| compound | symmetry | method | remark | result |
|---|---|---|---|---|
| Rb2HoYO4 | P-3m1 | r²SCAN | 4f levels left out | E_hull 1 meV/atom; density 6.00 g/cc |
| SrAlOsO6 | P312 | r²SCAN | - | E_hull 20 meV/atom; E_coh 5.60 eV/atom; density 5.65 g/cc; ΔH_f (incl. SOC) -2.205 eV/atom |
| Na2RhF6 | P4_2/mnm | r²SCAN | - | E_hull 0.0 meV/atom; E_coh 3.81 eV/atom; density 3.53 g/cc |
| RbBr2Cl | R3m | r2SCAN+rVV10 | - | E_hull 40 meV/atom; E_coh 2.43 eV/atom; density 3.72 g/cc |